- tetragonal Ta₅Mo₃ intermetallic (P4/mmm), neutral vacancy on the Ta sublattice (V_Ta) (site 3 of 3), 32-atom supercell, Mo-rich conditions: DFT (r2SCAN) E_f 4.14 eV
- beta-tellurium trioxide, neutral vacancy on the O sublattice (V_O), O-rich chemical potentials: DFT (r2SCAN) E_f 2.46 eV
- tetragonal ordered LiIn₀.₅Al₀.₅Se₂ (I4̄2m), neutral Al on the Li site (Al_Li), 40-site supercell, all Δμ = 0 relative to the elemental phases: hybrid DFT (HSE06) (remark: doubtful: it includes the strain energy of another functional's geometry) E_f 3.37 eV
- trigonal ordered Ga₀.₅Al₀.₅N (P3m1), neutral vacancy on the N sublattice (V_N), N-rich chemical potentials: DFT (r2SCAN) E_f 4.95 eV
- trigonal Y₃Cu₂In₃ intermetallic (P31m), neutral In on the Cu site (In_Cu), 24-site supercell, all Δμ = 0 relative to the elemental phases: r²SCAN+SOC E_f -0.02 eV
- PdSb2 (Pa-3), neutral Sb vacancy, Sb-rich: DFT (r2SCAN) E_f 1.99 eV
- rhombohedral copper silicide (Cu₃Si₂) (R3̄m), neutral vacancy on the Cu sublattice (V_Cu) (next to 6 Cu and 6 Si), 35-atom supercell, Si-rich conditions: DFT (PBEsol) E_f 0.60 eV
- tetragonal NiAl₄ intermetallic (I4/mmm), neutral vacancy on the Ni sublattice (V_Ni), 45-atom supercell, Al-rich conditions: DFT (r2SCAN) E_f 0.13 eV
- tetragonal strontium hafnate, neutral vacancy on the O sublattice (V_O), O-rich chemical potentials: DFT (r2SCAN) E_f 7.10 eV
- rhombohedral lutetium scandium oxide (Lu₃ScO₆) (R3̄), neutral vacancy on the O sublattice (V_O), Wyckoff site 18f, x = 0.03, y = 0.21, z = 0.4, O-rich chemical potential: DFT (r2SCAN) E_f 6.99 eV
- monoclinic titanium tantalum vanadium silicide (TiTa₂VSi₈) (C2), neutral vacancy on the Si sublattice (v_Si) (next to 2 Si, 4 Ta and 2 Ti), 36-site supercell, all Δμ = 0 relative to the elemental phases: rev-vdW-DF2 (remark: doubtful: it includes the strain energy of another functional's geometry) E_f -0.35 eV
- monoclinic barium diselenide (BaSe₂) (C2/c), neutral vacancy on the Se sublattice (V_Se), Se-rich chemical potentials: r²SCAN+rVV10 E_f 0.97 eV